Calculations on hexagonal Ta2AlC(0001) on a normal spinel MgIn2S4(100) substrate with r2SCAN+rVV10 yield a shortest nearest-neighbor distance across the interface of 2.41 Å.

With r2SCAN+rVV10, we obtain for trigonal ZrTe2(0001) on an orthorhombic TlF(001) substrate a shortest nearest-neighbor distance across the interface of 3.49 Å and a dipole-induced potential shift at the interface of -0.0706 eV.

With r2SCAN+rVV10, we obtain for orthorhombic PdSe2(001) on a hexagonal WSe2(0001) substrate a separation work of 0.347 J/m², a shortest nearest-neighbor distance across the interface of 3.38 Å and a dipole-induced potential shift at the interface of 0.0548 eV.

With r2SCAN meta-GGA, we obtain for Sr2Cu4AlSi [P-3m1] an interband ε2 at 3 eV of 6.0 and an interband ε2 at 5 eV of 4.7.

Calculations on a (100)-oriented surface of Sc5Pd4Si6 [Immm] (Sc5Pd4Si6-terminated, with Sc5Pd4Si6 beneath) with r2SCAN meta-GGA yield an azimuthally averaged tensile surface stress of 0.6 N/m.

Calculations on KCuFe(PO4)2 [P2_1/c] with r2SCAN+U yield an E above hull of 0.0 meV per atom and a ρ of 3.57 g/cm³.

With r2SCAN+rVV10 with HSE06 band edges, we obtain for the cubic ZrRu(100)/tetragonal Zr3GeO8(001) interface (remark: this method failed a lab check: a barrier's change between two metals on one substrate) an n-type SBH of 0.940 eV and a p-type SBH of 4.78 eV.

Calculations on Ca4Zn3Ge [R-3m] with r2SCAN meta-GGA yield a width of the energy range where the principal components of Re ε differ in sign of 0.00 eV and a mean ε2 over 800–2500 nm (interband only, no Drude term) of 19.

With r2SCAN with HSE06 band edges, we obtain for a Mg vacancy in maricite-type AgMgVO4 (μi fixed by the host's decomposition phases) (remark: further charges may be stable) a formation energy with the Fermi level at midgap of 0.46 eV.

Calculations on conduction electrons in Sr5Ca3Si4 [Pm] with HSE06 + spin-orbit coupling yield a largest ratio of power factor to scattering time at 300 K of 5.1 ×10¹⁰ W/(m K² s), a largest ratio of power factor to scattering time at 600 K of 17 ×10¹⁰ W/(m K² s) and a largest ratio of power factor to scattering time at 900 K of 30 ×10¹⁰ W/(m K² s).

Calculations on Bi3GaS6 [Cmc2_1] with r2SCAN+rVV10 and r2SCAN yield a Froehlich coupling parameter of the electron polaron of 1.13, a stabilisation energy of the electron polaron of 30 meV, a m*_pol (electron) of 0.49 m_e and an effective LO phonon energy ħω_LO of 26 meV.

With HSE06 hybrid DFT, we obtain for valence-band holes in β-La2WO6 [P2_12_12_1] (remark: The holes are so heavy that they may hop rather than move in bands, which the calculation assumes) a S (600 K, doping 1e+18 cm⁻³) of 781 uV/K, a S (600 K, doping 1e+19 cm⁻³) of 582 uV/K, a S (600 K, doping 1e+20 cm⁻³) of 384 uV/K and a S (600 K, doping 1e+21 cm⁻³) of 186 uV/K.